HSE06 + spin-orbit coupling gives p-type carriers in cubic NbAgO₃ a Seebeck coefficient α for a doping density of 1e+18/cm³ at 900 K of 860 μV/K, a Seebeck coefficient α for a doping density of 1e+19/cm³ at 900 K of 662 μV/K, a Seebeck coefficient α for a doping density of 1e+20/cm³ at 900 K of 465 μV/K and a Seebeck coefficient α for a doping density of 1e+21/cm³ at 900 K of 276 μV/K. r2SCAN + spin-orbit coupling gives electron carriers in HgAg₂SiSe₂S₂ in Fmm2 (remark: The undoped crystal's own electrons and holes change the coefficient by 10 μV/K or more up to 10¹⁸ per cm³ at 600 K and up to 10¹⁹ at 900 K, and the second set's often at heavier doping and lower temperature too. Those values hang on the gap, and on giving electrons and holes the same relaxation time. r2SCAN usually makes a gap too narrow. HSE06 gives these bands a gap of 1.08 eV) a Seebeck coefficient α for a doping density of 1e+18/cm³ at 900 K of -213 μV/K, a Seebeck coefficient α for a doping density of 1e+19/cm³ at 900 K of -212 μV/K and a Seebeck coefficient α for a doping density of 1e+20/cm³ at 900 K of -112 μV/K. r2SCAN + spin-orbit coupling predicts that electron carriers in SrGeO₃ in C2/c has a Seebeck coefficient α for a doping density of 1e+18/cm³ at 900 K of -528 μV/K, a Seebeck coefficient α for a doping density of 1e+19/cm³ at 900 K of -332 μV/K and a Seebeck coefficient α for a doping density of 1e+20/cm³ at 900 K of -151 μV/K. r2SCAN + spin-orbit coupling gives p-type carriers in CdY₂Ge₂ in P4/mbm (remark: The undoped crystal's own electrons and holes change the coefficient by 10 μV/K or more up to 10²¹ per cm³ at 300 K, up to 10²¹ at 600 K and up to 10²¹ at 900 K, and the second set's often at heavier doping and lower temperature too. Those values, of which some even have their sign reversed, hang on the overlap, and on giving electrons and holes the same relaxation time. r2SCAN can close a real gap. HSE06 gives these bands no gap) a Seebeck coefficient α for a doping density of 1e+18/cm³ at 900 K of 6 μV/K, a Seebeck coefficient α for a doping density of 1e+19/cm³ at 900 K of 6 μV/K, a Seebeck coefficient α for a doping density of 1e+20/cm³ at 900 K of 6 μV/K and a Seebeck coefficient α for a doping density of 1e+21/cm³ at 900 K of 8 μV/K. HSE06 + spin-orbit coupling predicts that p-type carriers in La₂OSeF₂ in R3̄m has a Seebeck coefficient α for a doping density of 1e+18/cm³ at 900 K of 673 μV/K, a Seebeck coefficient α for a doping density of 1e+19/cm³ at 900 K of 476 μV/K, a Seebeck coefficient α for a doping density of 1e+20/cm³ at 900 K of 282 μV/K and a Seebeck coefficient α for a doping density of 1e+21/cm³ at 900 K of 124 μV/K. HSE06 + spin-orbit coupling gives electron carriers in Bi₄PbTe₇ in P3̄m1 a Seebeck coefficient α for a doping density of 1e+20/cm³ at 900 K of -103 μV/K. HSE06 + spin-orbit coupling gives p-type carriers in C₅H₈LiNO₄ in P1 a Seebeck coefficient α for a doping density of 1e+18/cm³ at 900 K of 794 μV/K, a Seebeck coefficient α for a doping density of 1e+19/cm³ at 900 K of 596 μV/K, a Seebeck coefficient α for a doping density of 1e+20/cm³ at 900 K of 397 μV/K and a Seebeck coefficient α for a doping density of 1e+21/cm³ at 900 K of 196 μV/K. r2SCAN + spin-orbit coupling gives electrons in BaHfOS2 in P4/mmm a Seebeck coefficient α for a doping density of 1e+18/cm³ at 900 K of -543 μV/K, a Seebeck coefficient α for a doping density of 1e+19/cm³ at 900 K of -346 μV/K and a Seebeck coefficient α for a doping density of 1e+20/cm³ at 900 K of -166 μV/K. HSE06 + spin-orbit coupling gives electron carriers in Zn(HSeO₃)₂·2H₂O in P2₁/c a Seebeck coefficient α for a doping density of 1e+18/cm³ at 900 K of -749 μV/K, a Seebeck coefficient α for a doping density of 1e+19/cm³ at 900 K of -550 μV/K, a Seebeck coefficient α for a doping density of 1e+20/cm³ at 900 K of -353 μV/K and a Seebeck coefficient α for a doping density of 1e+21/cm³ at 900 K of -158 μV/K. r2SCAN + spin-orbit coupling gives electron carriers in SrGeP₂O₈ in C2/c a Seebeck coefficient α for a doping density of 1e+18/cm³ at 900 K of -616 μV/K, a Seebeck coefficient α for a doping density of 1e+19/cm³ at 900 K of -419 μV/K, a Seebeck coefficient α for a doping density of 1e+20/cm³ at 900 K of -235 μV/K and a Seebeck coefficient α for a doping density of 1e+21/cm³ at 900 K of -114 μV/K. HSE06 + spin-orbit coupling predicts that p-type carriers in hexagonal BiPO₄ in P3₁21 has a Seebeck coefficient α for a doping density of 1e+18/cm³ at 900 K of 826 μV/K, a Seebeck coefficient α for a doping density of 1e+19/cm³ at 900 K of 628 μV/K, a Seebeck coefficient α for a doping density of 1e+20/cm³ at 900 K of 429 μV/K and a Seebeck coefficient α for a doping density of 1e+21/cm³ at 900 K of 234 μV/K. HSE06 + spin-orbit coupling predicts that p-type carriers in BaSb₃ in C2/m has a Seebeck coefficient α for a doping density of 1e+18/cm³ at 900 K of -5 μV/K, a Seebeck coefficient α for a doping density of 1e+19/cm³ at 900 K of -4 μV/K, a Seebeck coefficient α for a doping density of 1e+20/cm³ at 900 K of 3 μV/K and a Seebeck coefficient α for a doping density of 1e+21/cm³ at 900 K of 18 μV/K.